DFT results

Hf3N [R-3c] | r²SCAN (remark: metallic, and in good metals electrons carry most of the heat) | electronic thermal conductivity by Wiedemann Franz at 300 K 9.9 W/(m K) | bulk over shear modulus 1.83 | longitudinal sound speed 4.59 km/s | transverse sound speed 2.58 km/s | mean sound speed 2.87 km/s | Debye temperature 330 K | minimum lattice thermal conductivity 0.81 W/(m K)
β1-NiZn [No. 123] | r²SCAN (remark: metallic, and in good metals electrons carry most of the heat) | electronic thermal conductivity by Wiedemann Franz at 300 K 190 W/(m K) | bulk over shear modulus 2.43 | longitudinal sound speed 5.45 km/s | transverse sound speed 2.81 km/s | mean sound speed 3.15 km/s | Debye temperature 414 K | minimum lattice thermal conductivity 1.2 W/(m K)
tetragonal Hf5MnZn4 [No. 123] | r²SCAN (remark: metallic, and in good metals electrons carry most of the heat) | electronic thermal conductivity by Wiedemann Franz at 300 K 23 W/(m K) | bulk over shear modulus 2.09 | longitudinal sound speed 4.33 km/s | transverse sound speed 2.34 km/s | mean sound speed 2.62 km/s | Debye temperature 301 K | minimum lattice thermal conductivity 0.75 W/(m K)
tetragonal HfTi4N4 [No. 87] | r²SCAN (remark: metallic, and in good metals electrons carry most of the heat) | electronic thermal conductivity by Wiedemann Franz at 300 K 18 W/(m K) | bulk over shear modulus 1.77 | longitudinal sound speed 7.76 km/s | transverse sound speed 4.40 km/s | mean sound speed 4.90 km/s | Debye temperature 656 K | minimum lattice thermal conductivity 1.9 W/(m K)
MgNbPt2 [P4/mmm] | r²SCAN (remark: metallic, and in good metals electrons carry most of the heat) | electronic thermal conductivity by Wiedemann Franz at 300 K 74 W/(m K) | bulk over shear modulus 1.82 | longitudinal sound speed 4.79 km/s | transverse sound speed 2.70 km/s | mean sound speed 3.00 km/s | Debye temperature 356 K | minimum lattice thermal conductivity 0.90 W/(m K)
tetragonal Ti4NiCu [No. 123] | r²SCAN (remark: metallic, and in good metals electrons carry most of the heat) | electronic thermal conductivity by Wiedemann Franz at 300 K 23 W/(m K) | bulk over shear modulus 2.38 | longitudinal sound speed 6.13 km/s | transverse sound speed 3.18 km/s | mean sound speed 3.56 km/s | Debye temperature 431 K | minimum lattice thermal conductivity 1.2 W/(m K)
rhombohedral Ba2PtSi [No. 160] | r2SCAN+rVV10 (remark: metallic, and in good metals electrons carry most of the heat) | electronic thermal conductivity by Wiedemann Franz at 300 K (r2SCAN) 10 W/(m K) | bulk over shear modulus 2.89 | longitudinal sound speed 2.20 km/s | transverse sound speed 1.07 km/s | mean sound speed 1.20 km/s | Debye temperature 108 K | minimum lattice thermal conductivity 0.22 W/(m K)
trigonal Ti4Ga2CN [No. 164] | r²SCAN (remark: metallic, and in good metals electrons carry most of the heat) | electronic thermal conductivity by Wiedemann Franz at 300 K 22 W/(m K) | bulk over shear modulus 1.35 | longitudinal sound speed 7.51 km/s | transverse sound speed 4.58 km/s | mean sound speed 5.06 km/s | Debye temperature 636 K | minimum lattice thermal conductivity 1.7 W/(m K)